## β-magnesium molybdate [C2/m, #12], magnesium self-interstitial
r2SCAN with HSE06 band edges results
remark: further charges may be stable
number of unpaired spins in charge state +2: 0.00
number of unpaired spins in charge state +1: 1